First-principles data

| crystal | symmetry | method | result |
|---|---|---|---|
| P1 Ti3 | #86 | r²SCAN | orbital-resolved DOS at EF for Ti 3d (eV⁻¹ per Ti atom) 0.74; orbital-resolved DOS at EF for P 3p (eV⁻¹ per P atom) 0.041 |
| S1 Ta6 | #2 | r²SCAN | orbital-resolved DOS at EF for Ta 5d (eV⁻¹ per Ta atom) 0.50; orbital-resolved DOS at EF for S 3p (eV⁻¹ per S atom) 0.060 |
| Ca2 Ir1 Pt3 Sn4 | #115 | r²SCAN | orbital-resolved DOS at EF for Ca 3d (eV⁻¹ per Ca atom) 0.29; orbital-resolved DOS at EF for Ir 5d (eV⁻¹ per Ir atom) 0.49; orbital-resolved DOS at EF for Pt 5d (eV⁻¹ per Pt atom) 0.22; orbital-resolved DOS at EF for Sn 5s (eV⁻¹ per Sn atom) 0.034; orbital-resolved DOS at EF for Sn 5p (eV⁻¹ per Sn atom) 0.34 |
| Au3 In4 Rh1 Sr2 | #115 | r²SCAN | orbital-resolved DOS at EF for Sr 4d (eV⁻¹ per Sr atom) 0.43; orbital-resolved DOS at EF for Rh 4d (eV⁻¹ per Rh atom) 0.98; orbital-resolved DOS at EF for Au 5d (eV⁻¹ per Au atom) 0.097; orbital-resolved DOS at EF for In 5s (eV⁻¹ per In atom) 0.054; orbital-resolved DOS at EF for In 5p (eV⁻¹ per In atom) 0.51 |
| BaZn9Al4 | I4/mcm | r²SCAN | orbital-resolved DOS at EF for Ba 5d (eV⁻¹ per Ba atom) 0.36; orbital-resolved DOS at EF for Zn 3d (eV⁻¹ per Zn atom) 0.011; orbital-resolved DOS at EF for Al 3p (eV⁻¹ per Al atom) 0.26 |
| Au1 Cu1 Pd1 | #63 | r²SCAN | orbital-resolved DOS at EF for Pd 4d (eV⁻¹ per Pd atom) 0.27; orbital-resolved DOS at EF for Cu 3d (eV⁻¹ per Cu atom) 0.12; orbital-resolved DOS at EF for Au 5d (eV⁻¹ per Au atom) 0.087 |
| Al2 Pd1 Y3 | #123 | r²SCAN | orbital-resolved DOS at EF for Y 4d (eV⁻¹ per Y atom) 0.41; orbital-resolved DOS at EF for Pd 4d (eV⁻¹ per Pd atom) 0.16; orbital-resolved DOS at EF for Al 3p (eV⁻¹ per Al atom) 0.24 |
| Ca1 Cu4 Mg1 | #216 | r²SCAN | orbital-resolved DOS at EF for Ca 3d (eV⁻¹ per Ca atom) 0.85; orbital-resolved DOS at EF for Cu 3d (eV⁻¹ per Cu atom) 0.14 |
| Au2 Ba1 Ca1 Sr1 | #12 | r²SCAN | orbital-resolved DOS at EF for Ba 5d (eV⁻¹ per Ba atom) 0.64; orbital-resolved DOS at EF for Sr 4d (eV⁻¹ per Sr atom) 0.50; orbital-resolved DOS at EF for Ca 3d (eV⁻¹ per Ca atom) 0.36; orbital-resolved DOS at EF for Au 5d (eV⁻¹ per Au atom) 0.023 |
| Pd1 Pr1 Sn1 | #62 | r²SCAN | orbital-resolved DOS at EF for Pr 5d (eV⁻¹ per Pr atom) 0.78; orbital-resolved DOS at EF for Pd 4d (eV⁻¹ per Pd atom) 0.32; orbital-resolved DOS at EF for Sn 5s (eV⁻¹ per Sn atom) 0.034; orbital-resolved DOS at EF for Sn 5p (eV⁻¹ per Sn atom) 0.69 |
| Mg1 Rh2 Ti1 | #123 | r²SCAN | orbital-resolved DOS at EF for Ti 3d (eV⁻¹ per Ti atom) 0.26; orbital-resolved DOS at EF for Rh 4d (eV⁻¹ per Rh atom) 0.19 |
| Ag1 Au1 Ca1 Y1 | #216 | r²SCAN | orbital-resolved DOS at EF for Ca 3d (eV⁻¹ per Ca atom) 0.46; orbital-resolved DOS at EF for Y 4d (eV⁻¹ per Y atom) 1.07; orbital-resolved DOS at EF for Ag 4d (eV⁻¹ per Ag atom) 0.057; orbital-resolved DOS at EF for Au 5d (eV⁻¹ per Au atom) 0.082 |
| Ga3 Sn1 Zn1 | #11 | r²SCAN | orbital-resolved DOS at EF for Zn 3d (eV⁻¹ per Zn atom) 0.011; orbital-resolved DOS at EF for Ga 4s (eV⁻¹ per Ga atom) 0.077; orbital-resolved DOS at EF for Ga 4p (eV⁻¹ per Ga atom) 0.31; orbital-resolved DOS at EF for Sn 5s (eV⁻¹ per Sn atom) 0.060; orbital-resolved DOS at EF for Sn 5p (eV⁻¹ per Sn atom) 0.31 |
| TbHg3 | P63/mmc | r²SCAN | orbital-resolved DOS at EF for Tb 5d (eV⁻¹ per Tb atom) 1.05; orbital-resolved DOS at EF for Hg 5d (eV⁻¹ per Hg atom) 0.020 |
| Al1 Mg1 Pd1 | #57 | r²SCAN | orbital-resolved DOS at EF for Pd 4d (eV⁻¹ per Pd atom) 0.12; orbital-resolved DOS at EF for Al 3p (eV⁻¹ per Al atom) 0.36 |
| Cu2 Pd6 Sb1 | #12 | r²SCAN | orbital-resolved DOS at EF for Pd 4d (eV⁻¹ per Pd atom) 0.40; orbital-resolved DOS at EF for Cu 3d (eV⁻¹ per Cu atom) 0.14; orbital-resolved DOS at EF for Sb 5s (eV⁻¹ per Sb atom) 0.11; orbital-resolved DOS at EF for Sb 5p (eV⁻¹ per Sb atom) 0.41 |
| Mg1 Nb1 Sc2 | #65 | r²SCAN | orbital-resolved DOS at EF for Sc 3d (eV⁻¹ per Sc atom) 0.96; orbital-resolved DOS at EF for Nb 4d (eV⁻¹ per Nb atom) 1.05 |
| MgPt9In2 | P4/mmm | r²SCAN | orbital-resolved DOS at EF for Pt 5d (eV⁻¹ per Pt atom) 0.85; orbital-resolved DOS at EF for In 5s (eV⁻¹ per In atom) 0.16; orbital-resolved DOS at EF for In 5p (eV⁻¹ per In atom) 0.11 |
| Al1 Ti2 Zn5 | #55 | r²SCAN | orbital-resolved DOS at EF for Ti 3d (eV⁻¹ per Ti atom) 1.42; orbital-resolved DOS at EF for Zn 3d (eV⁻¹ per Zn atom) 0.014; orbital-resolved DOS at EF for Al 3p (eV⁻¹ per Al atom) 0.20 |
| S3 Si1 Y4 | #221 | r²SCAN | orbital-resolved DOS at EF for Y 4d (eV⁻¹ per Y atom) 0.49; orbital-resolved DOS at EF for Si 3p (eV⁻¹ per Si atom) 0.14; orbital-resolved DOS at EF for S 3p (eV⁻¹ per S atom) 0.060 |
| As2 Mg1 Ni7 | #139 | r²SCAN | orbital-resolved DOS at EF for Ni 3d (eV⁻¹ per Ni atom) 0.42; orbital-resolved DOS at EF for As 4s (eV⁻¹ per As atom) 0.030; orbital-resolved DOS at EF for As 4p (eV⁻¹ per As atom) 0.25 |
| Ga6 La1 Mg1 | #25 | r²SCAN | orbital-resolved DOS at EF for La 5d (eV⁻¹ per La atom) 0.54; orbital-resolved DOS at EF for La 4f (eV⁻¹ per La atom) 0.13; orbital-resolved DOS at EF for Ga 4s (eV⁻¹ per Ga atom) 0.078; orbital-resolved DOS at EF for Ga 4p (eV⁻¹ per Ga atom) 0.29 |
| C4 Nb5 Ti1 | #12 | r²SCAN | orbital-resolved DOS at EF for Ti 3d (eV⁻¹ per Ti atom) 0.39; orbital-resolved DOS at EF for Nb 4d (eV⁻¹ per Nb atom) 0.59; orbital-resolved DOS at EF for C 2p (eV⁻¹ per C atom) 0.077 |
| Al1 Hf2 N1 Zr1 | #63 | r²SCAN | orbital-resolved DOS at EF for Hf 5d (eV⁻¹ per Hf atom) 0.66; orbital-resolved DOS at EF for Zr 4d (eV⁻¹ per Zr atom) 0.69; orbital-resolved DOS at EF for Al 3p (eV⁻¹ per Al atom) 0.15; orbital-resolved DOS at EF for N 2p (eV⁻¹ per N atom) 0.048 |
| Hf2Cr3Ir | P63/mmc | r²SCAN | orbital-resolved DOS at EF for Hf 5d (eV⁻¹ per Hf atom) 0.57; orbital-resolved DOS at EF for Cr 3d (eV⁻¹ per Cr atom) 0.74; orbital-resolved DOS at EF for Ir 5d (eV⁻¹ per Ir atom) 0.37 |
| Ba4Zn3 | R-3m | r²SCAN | orbital-resolved DOS at EF for Ba 5d (eV⁻¹ per Ba atom) 1.16; orbital-resolved DOS at EF for Zn 3d (eV⁻¹ per Zn atom) 0.006 |
| Ag5 Ir1 Y6 | #65 | r²SCAN | orbital-resolved DOS at EF for Y 4d (eV⁻¹ per Y atom) 0.81; orbital-resolved DOS at EF for Ir 5d (eV⁻¹ per Ir atom) 0.28; orbital-resolved DOS at EF for Ag 4d (eV⁻¹ per Ag atom) 0.068 |
| YMnSi2 | P21/m | r²SCAN | orbital-resolved DOS at EF for Y 4d (eV⁻¹ per Y atom) 0.48; orbital-resolved DOS at EF for Mn 3d (eV⁻¹ per Mn atom) 0.68; orbital-resolved DOS at EF for Si 3p (eV⁻¹ per Si atom) 0.14 |
| Rh4 Si4 Y3 | #71 | r²SCAN | orbital-resolved DOS at EF for Y 4d (eV⁻¹ per Y atom) 0.53; orbital-resolved DOS at EF for Rh 4d (eV⁻¹ per Rh atom) 0.37; orbital-resolved DOS at EF for Si 3p (eV⁻¹ per Si atom) 0.35 |
| Bi2 Ni3 Se2 | #12 | r²SCAN | orbital-resolved DOS at EF for Ni 3d (eV⁻¹ per Ni atom) 0.31; orbital-resolved DOS at EF for Bi 6s (eV⁻¹ per Bi atom) 0.013; orbital-resolved DOS at EF for Bi 6p (eV⁻¹ per Bi atom) 0.36; orbital-resolved DOS at EF for Se 4p (eV⁻¹ per Se atom) 0.18 |
| Dy1 Pd1 Sn1 | #62 | r²SCAN | orbital-resolved DOS at EF for Dy 5d (eV⁻¹ per Dy atom) 0.56; orbital-resolved DOS at EF for Pd 4d (eV⁻¹ per Pd atom) 0.21; orbital-resolved DOS at EF for Sn 5s (eV⁻¹ per Sn atom) 0.022; orbital-resolved DOS at EF for Sn 5p (eV⁻¹ per Sn atom) 0.43 |
| Zr2Pd3Cu4 | C2/m | r²SCAN | orbital-resolved DOS at EF for Zr 4d (eV⁻¹ per Zr atom) 0.71; orbital-resolved DOS at EF for Pd 4d (eV⁻¹ per Pd atom) 0.17; orbital-resolved DOS at EF for Cu 3d (eV⁻¹ per Cu atom) 0.069 |